HfNbN2 (Pmm2)
functional: DFT (PBEsol)
volume of the conventional unit cell: 44.62 Å³
number of atoms in the cell: 4
volume per atom: 11.15 Å³

AgCS3 (R-3c)
functional: r2SCAN meta-GGA
volume of the conventional unit cell (hexagonal axes, Z = 6): 573.3 Å³
volume per atom: 19.11 Å³

GaBSb2 (R3m)
functional: DFT (PBEsol)
volume of the conventional unit cell (hexagonal axes, 12 atoms): 274.9 Å³

N2S7O5 (P1)
functional: r2SCAN+D4
volume of the conventional unit cell: 268.0 Å³
number of atoms in the cell: 14

ZnCo2Se4 (Fd-3m)
functional: MACE-MPA-0 (machine-learned potential)
volume of the conventional unit cell (56 atoms): 1069 Å³
volume per atom: 19.09 Å³

Sr2LaCoO5 (P4/nmm)
functional: r2SCAN+U
volume of the conventional unit cell (18 atoms): 249.7 Å³
volume per atom: 13.87 Å³

CoFe (P-6m2)
functional: EAM (force field)
volume of the conventional unit cell (2 atoms): 22.52 Å³
volume per atom: 11.26 Å³

Mn3ReO6 (P21/c)
functional: r2SCAN meta-GGA
remark: not the ground state; doubtful: the run may have ended in a false, metastable or unconverged electronic or spin state
volume of the conventional unit cell (20 atoms): 202.0 Å³

Cu3AsP (P-3m1)
functional: r2SCAN+rVV10
volume of the conventional unit cell (10 atoms): 153.4 Å³
volume per atom: 15.34 Å³

LiAgIn2Se3Te (P1)
functional: vdW-DF-cx
volume of the conventional unit cell: 231.3 Å³
number of atoms in the cell: 8
volume per atom: 28.91 Å³

RuCu5 (Cmmm)
functional: r2SCAN meta-GGA
volume of the conventional unit cell (Z = 2): 142.9 Å³

FeSi2 (P4/mmm)
functional: SG4
volume of the conventional unit cell: 36.50 Å³
number of formula units Z: 1

LiMg2AlTe4 (I-42m)
functional: r2SCAN+rVV10
volume of the conventional unit cell: 509.0 Å³
number of formula units Z: 2

TiRuSi (Pnma)
functional: DFT-LDA
volume of the conventional unit cell (12 atoms): 166.5 Å³

PbSnO4 (Pbcn)
functional: r2SCAN meta-GGA
volume of the conventional unit cell (Z = 4): 310.8 Å³

tritin tetroxide (Sn3O4) (Pbam)
functional: r2SCAN meta-GGA
volume of the conventional unit cell: 231.1 Å³
number of formula units Z: 2
volume per atom: 16.50 Å³

Li4Co4PAs3 (Amm2)
functional: MACE-MPA-0 (machine-learned potential)
volume of the conventional unit cell: 345.6 Å³
number of atoms in the cell: 24

Al3In3SbAs4P (Cm)
functional: r2SCAN meta-GGA
volume of the conventional unit cell (Z = 2): 625.9 Å³

Sr3SiS (Imma)
functional: DFT (PBEsol)
volume of the conventional unit cell (20 atoms): 661.4 Å³

FePd8 (I4/mmm)
functional: MEAM (force field)
volume of the conventional unit cell: 261.3 Å³
number of atoms in the cell: 18

Zr6Ge2B (P-62m)
functional: DFT (PBEsol)
volume of the conventional unit cell: 166.3 Å³
number of formula units Z: 1
volume per atom: 18.48 Å³

K2ZrBr5I (I4mm)
functional: DFT (PBEsol)
volume of the conventional unit cell (Z = 2): 619.4 Å³

ordered CdS0.5Se0.5 (P-6m2)
functional: SevenNet-0 (machine-learned potential)
volume of the conventional unit cell (4 atoms): 90.35 Å³

NbZrC (P3m1)
functional: r2SCAN meta-GGA
volume of the conventional unit cell: 46.39 Å³
number of formula units Z: 1

LaMg2 (P63/mmc)
functional: PET-OMat-S (machine-learned potential)
volume of the conventional unit cell (12 atoms): 338.0 Å³

Y2NiOs3 (R-3m)
functional: r2SCAN meta-GGA
volume of the conventional unit cell (hexagonal axes, 18 atoms): 310.3 Å³

TiCu5 (Cmmm)
functional: r2SCAN meta-GGA
volume of the conventional unit cell (Z = 2): 148.2 Å³
volume per atom: 12.35 Å³

TaRu2Ti (Fm-3m)
functional: DFT-LDA
volume of the conventional unit cell: 232.9 Å³
number of atoms in the cell: 16

boron nitride (BN) (P-6m2)
functional: GFN1-xTB (tight binding)
volume of the conventional unit cell: 37.04 Å³
number of formula units Z: 2

Pb2ZrNbO6 (P4mm)
functional: r2SCAN meta-GGA
volume of the conventional unit cell (10 atoms): 142.2 Å³
volume per atom: 14.22 Å³

ordered Cd0.8Zn0.2Se (I-4)
functional: Stillinger-Weber (force field)
volume of the conventional unit cell (20 atoms): 532.8 Å³
volume per atom: 26.64 Å³

K2NbO2N (Cmc21)
functional: r2SCAN+rVV10
volume of the conventional unit cell: 475.4 Å³
number of formula units Z: 4
volume per atom: 19.81 Å³